Simulation summary

1. O4 Sn1 W1 [Pnna]: derived from HSE06, and from the study of self-trapping (r2SCAN, with the carrier's self-interaction removed), with any spin-orbit correction calculated electron polaron level relative to the valence band maximum, with any spin-orbit correction to Eg 0.94 eV
2. Bi1 Li1 Mg1 Mo1 O6 [Pnma]: derived from HSE06, and from the study of self-trapping (r2SCAN, with the carrier's self-interaction removed), with any spin-orbit correction calculated electron polaron level relative to the valence band maximum, with any spin-orbit correction to Eg 2.27 eV
3. Na1 O6 Pa1 Sr1 Zr1 [P-1]: derived from HSE06, and from the study of self-trapping (r2SCAN, with the carrier's self-interaction removed), with any spin-orbit correction calculated electron polaron level relative to the valence band maximum, with any spin-orbit correction to Eg 3.19 eV